Simulation summary

Rh (001) on top of ZnWO₄ (010) by r²SCAN+rVV10 -> interface spacing 2.00 angstrom
AgMg (110) on top of PtCoO₂ (01−12) by r²SCAN+rVV10 -> interface spacing 1.80 angstrom
NiAl (110) on top of CaTiO₃ (100) by r²SCAN+rVV10 -> interface spacing 1.97 angstrom
Nb (110) on top of HfC (110) by r²SCAN+rVV10 -> interface spacing 1.34 angstrom
CuPd (110) on top of LaInO₃ (010) by r²SCAN+rVV10 -> interface spacing 1.69 angstrom
Sn (100) on top of KTaO₃ (110) by r²SCAN+rVV10 -> interface spacing 2.13 angstrom
TiN (001) on top of ZrO2-terminated BaZrO₃ (001) by r²SCAN+rVV10 -> interface spacing 2.23 angstrom
Re (0001) on top of WO₃ (010) by r²SCAN+rVV10 -> interface spacing 1.14 angstrom
CuAu (101) on top of ScN (001) by r²SCAN+rVV10 -> interface spacing 2.43 angstrom
In (101) on top of HfSiO₄ (100) by r²SCAN+rVV10 -> interface spacing 2.31 angstrom
V (110) on top of YF₃ (001) by r²SCAN+rVV10 -> interface spacing 1.98 angstrom
K(110) on VC(110) (rock salt structure) by r²SCAN+rVV10 -> interface spacing 2.38 angstrom